Ba-Sr-Zn compound Ba$_2$SrZn$_2$ (space group P$\bar{3}$m1) by DFT-PBEsol → volume 36.0 Å³/atom
Ti-Ta-Mn compound TiTa$_3$Mn$_4$ (space group P4/mmm) by DFT-r2SCAN → elastic constant (C11) 443 GPa, elastic constant (C12) 126 GPa, elastic constant (C13) 116 GPa, elastic constant (C33) 435 GPa, elastic constant (C44) 69.0 GPa, elastic constant (C66) 78.1 GPa
SnMgTeO$_6$ (space group P$\bar{3}$1c) by DFT-r2SCAN → vibrational free energy (50 K) 75 meV/atom, vibrational free energy (100 K) 73 meV/atom, vibrational free energy (200 K) 66 meV/atom, vibrational free energy (298 K) 53 meV/atom, vibrational free energy (600 K) -23 meV/atom, vibrational free energy (1000 K) -179 meV/atom
terbium rhenium carbide Tb$_{12}$Re$_5$C$_{15}$ (space group P$\bar{6}$2m) by DFT-r2SCAN → interband ε2 (0.5 eV) 12, interband ε2 (0.75 eV) 12, interband ε2 (1 eV) 12, interband ε2 (1.25 eV) 13, interband ε2 (1.5 eV) 18, interband ε2 (2 eV) 14
Hf$_2$Cs$_3$P$_5$S$_{18}$ (space group Cc) by r²SCAN+rVV10 shifted to the HSE06 gap → refractive index at 589 nm (perpendicular to the bc plane) 2.22, refractive index at 589 nm (along b) 2.23, refractive index at 589 nm (along c) 2.36
Ga4Al3 (space group C2/m) by DFT-r2SCAN → electrons per atom (filled shells, Ga 4s) 1.2, band centre from the Fermi level (filled shells, Ga 4s) -5.54 eV, electrons per atom (filled shells, Ga 4p) 1.9, band centre from the Fermi level (filled shells, Ga 4p) -4.17 eV, electrons per atom (filled shells, Al 3p) 1.9, band centre from the Fermi level (filled shells, Al 3p) -4.46 eV
Hf$_3$S$_5$Te (space group P31m), two-dimensional crystal, 2 ML by r²SCAN+D3(BJ) → hole mass (harmonic mean over directions) 0.274 m_e
C14H12ClCuN2O4 (space group C2/c) by r²SCAN+rVV10 → mean Bader charge (N) -1.31 e, mean Bader charge (H) 0.11 e, mean Bader charge (Cu) 0.68 e, mean Bader charge (C) 0.44 e, mean Bader charge (O) -1.18 e, mean Bader charge (Cl) -0.73 e
CdI2-type HfSe$_2$ by r²SCAN+rVV10 → elastic constant (C11) 127 GPa, elastic constant (C12) 25.0 GPa, elastic constant (C13) 8.7 GPa, elastic constant (C33) 37.3 GPa, elastic constant (C44) 11.2 GPa, elastic constant (C14) -3.3 GPa
Tb3CuGeSe7 (space group P63) by r²SCAN shifted to the HSE06 gap → refractive index at 589 nm (across c) 3.15, refractive index at 589 nm (along c) 3.06
SrLaCuAlO5 (space group Pbcm) by DFT-r2SCAN (remark: elastically unstable) → elastic constant (C44) 73.4 GPa, elastic constant (C55) -12.7 GPa, elastic constant (C66) 62.8 GPa
Cr3B2 (space group P4/mbm) by DFT-r2SCAN → bulk modulus 252 GPa
Ama2 Sr2GeSe4(100) on F-43m DyNiSb(110) by r²SCAN+rVV10 → work of separation 1.39 J/m², shortest distance across 2.42 Å, interface dipole -0.415 eV
SrGe$_3$S$_4$ (space group Pm), T = 300 K by DFT-r2SCAN → median free path (heat carriers) 8.8 nm, median speed (heat carriers) 1.9 km/s, median lifetime (heat carriers) 4.9 ps
inverse perovskite Sr$_3$GeO (space group Pnma) by DFT-r2SCAN → density 4.53 g/cm³, energy above competing phases -17 meV/atom, cohesive energy 4.02 eV/atom
Ba-Au-Al compound BaAu$_6$Al$_4$ (space group P1) by DFT-r2SCAN → mean Bader basin volume (Ba) 25.2 Å³, mean Bader basin volume (Au) 27.7 Å³, mean Bader basin volume (Al) 8.4 Å³